Calculated properties

According to DFT-r2SCAN, Y5Ru2O12 (11-2) [C2/m] (O-terminated, with RuO4 beneath, from the bulk band edges) has a surface ionization energy of 5.66 eV. According to DFT-r2SCAN, the (010) surface of PbZrO4 [P2/c] has a surface ionization energy of 7.24 eV. At the DFT-HSE06 level, Th3P4-type Hf3N4 (100) (terminated by a half layer of Hf, with 2 N beneath, from the bulk band edges) shows a surface ionization energy of 3.99 eV. According to DFT-r2SCAN, ordered Hf0.75Zr0.25O2 (10-1) [P1] (terminated by 2 O, with O and Hf beneath, from the bulk band edges) has a surface ionization energy of 6.30 eV. At the DFT-r2SCAN level, monoclinic PrSc3(BO3)4 (001) (O-terminated, with O and B beneath, from the bulk band edges) (remark: 4f levels left out) shows a surface ionization energy of 7.16 eV. According to HSEsol, SrRu2O6 (10-11) [P-31m] (6.8 Å slab) has a surface ionization energy of 5.28 eV. According to DFT-HSE06, ZrPtSn (111) [F-43m] (Zr-terminated, with Pt beneath, from the bulk band edges) has a surface ionization energy of 3.69 eV. According to DFT-r2SCAN, the (011) surface of Ca4MgS5 [Immm] (ending in half a plane of Mg over S, from the bulk band edges) has a surface ionization energy of 5.42 eV. According to DFT-HSE06, MgCuAs (100) [P4/nmm] (MgCuAs-terminated, with MgCuAs beneath, from the bulk band edges) has a surface ionization energy of 4.20 eV. At the BLYP level, a sheet of CdBr2 (-1% uniaxial strain in its plane, at right angles to a shortest lattice vector) shows an ionization potential of 7.19 eV. At the DFT-r2SCAN level, the (001) surface of SrNd2Al2O7 [I4/mmm] (remark: 4f levels left out) shows a surface ionization energy of 4.56 eV. At the DFT-HSE06 level, G-La2Si2O7 (001) [P2_1/c] (terminated by 2 O, with La and SiO beneath, from the bulk band edges) shows a surface ionization energy of 7.87 eV. At the DFT-HSE06 level, KCr5S8 (20-1) [C2/m] (terminated by a half layer of K, with CrS beneath, from the bulk band edges) shows a surface ionization energy of 4.88 eV. At the DFT-r2SCAN level, SrO2 (001) [I4/mmm] shows a surface ionization energy of 5.07 eV. According to DFT-HSE06, ordered Hg0.5Cd0.25Zn0.25S (110) [I-42m] (CdZnS2-terminated, with S beneath, from the bulk band edges) has a surface ionization energy of 6.27 eV. According to DFT-PBEsol, LiC2HO2 (110) [P-1] (8.9 Å slab) has a surface ionization energy of 6.51 eV.